{"compound": "Ta-Nb compound Ta10Nb3", "space_group": "P-1, triclinic", "system": "(010) slab, 5.4 Å film", "method": "PBEsol+DMFT", "electronic specific heat coefficient [mJ/(mol K²)]": 48.00}
{"compound": "Pd5AlSn", "space_group": "P4/mmm", "method": "r²SCAN", "energy above hull (E_hull) [meV/atom]": 79, "E_coh [eV per atom]": 4.47, "total DOS at the Fermi energy [per eV per atom]": 0.30, "bare Sommerfeld coefficient [mJ/(mol K²)]": 4.97, "crystallographic density Dx [g/cm3]": 10.01, "formation energy with SOC [eV per atom]": -0.556}